First-principles data

Task: estimate the DFT (r2SCAN) result for the Pd-Cu-Zn compound Pd₆CuZn₅ (Cmmm).
Answer: interband imaginary permittivity ε″ at 3 eV 9.2 and interband imaginary permittivity ε″ at 5 eV 5.8

Q: What does r2SCAN shifted to the HSE06 gap give for the lanthanum iridium fluoride LaIrF₆ (P3̄1c)?
A: The long-wavelength refractive index is 1.60, the ion-clamped dielectric constant is 2.56, the real part of the complex refractive index at 589 nm is 1.62, the optical anisotropy Δn in the long-wavelength limit is 0.026, the Δn(589 nm) is 0.028 and the Abbe no. is 54.